r²SCAN+rVV10 predicts that RaSb2F12 [C2, monoclinic] has a layer electron affinity of 5.09 eV, a layer thickness between outermost nuclei of 8.12 Å, a layer spacing in the crystal of 9.58 Å and a shortest contact between layers of 2.79 Å.